Formula  Symmetry  System  Theory  Total magnetic moment per atom [μB per atom]  measured
MgHfCoIr  #216  -  r2SCAN  0.00  -
Ta₃Fe₃O  #227  -  r2SCAN  1.02  -
TiPdPtGa  #119  -  r2SCAN  0.23  -
Sc3CuZn2  Cmmm  -  r2SCAN  0.00  -
LiLu₄MgPt₄Bi₅  #156  -  r2SCAN  0.00  -
full-Heusler Rh₂MnSn  -  -  B3LYP  1.28  saturation moment per atom = 0.775 μB (L21, spontaneous magnetisation at 4.2 or 5 K)
MoTlOCl₄  #5  +1.5% biaxial strain in the (100) plane, other dimensions held  r²SCAN+rVV10  0.14  -
Bi₆IrO₁₂  #148  -  r2SCAN  0.00  -